Crystal, Symmetry, Case, Method, Result
triclinic Nb2O5, "P-1, triclinic", at p = 12 GPa, HSE06+D3, first-shell O bond distance (max.) 2.192 Å; ΔV/V -21.64 %
SnO2, Pbca, +0.5% biaxial strain in the (001) plane, HSE, first-shell O bond distance (max.) 2.360 Å; perpendicular strain ε_⊥ along the (001) normal -0.433 %